| Crystal | Space group | Case | Functional | Near-Fermi-level density of states (DOS, window half-width ≈ 0.2 eV) [states/eV per atom] |
|---|---|---|---|---|
| Ag$_{5}$Pd$_{3}$ | Amm2 | on the lattice of Ag5Cu3 | PBEsol | 0.394 |